Computed values

| Formula | Symmetry | Theory | PCE under a 405 nm laser [%] | Fill factor under 405 nm laser illumination [%] | Short-circuit responsivity under a 405 nm laser [mA/W] | Open-circuit photovoltage under laser excitation at 405 nm [V] |
|---|---|---|---|---|---|---|
| Cs2MoS4 | Pnma | a photovoltaic cell's simulation (drift-diffusion, with HSE06's gap and AMSET on r²SCAN's bands) | 58.7 | 88 | 326 | 2.06 |